Formula	Symmetry	Method	Formation enthalpy [eV per atom]	measured
δ-vanadium(III) nitride	-	PBEsol	-1.20	formation enthalpy -52 kcal/mol (298 K)
ZrPdAgAl	No. 216	r2SCAN	-0.51	-